Calculated properties

| Formula | Symmetry | System | Theory | Median free path ℓ of the phonons that carry heat [nm] | Median group velocity of heat-carrying phonons [km s⁻¹] | κ-weighted median phonon relaxation time [ps] |
|---|---|---|---|---|---|---|
| mawbyite (PbFe$_{2}$(AsO$_{4}$)$_{2}$(OH)$_{2}$) | - | at 300 K | r2SCAN+U | 6.0 | 2.2 | 4.1 |
| NdCrOSe$_{2}$ | C2/m | at 300 K | r2SCAN meta-GGA | 29 | 2.3 | 12 |
| Mn2GeSe4 | Pnma | at 300 K | r2SCAN meta-GGA | 24 | 2.0 | 10 |
| Ba$_{2}$SrGa$_{2}$As$_{4}$ | C2/m | at 600 K | r2SCAN+rVV10 | 9.9 | 1.9 | 4.8 |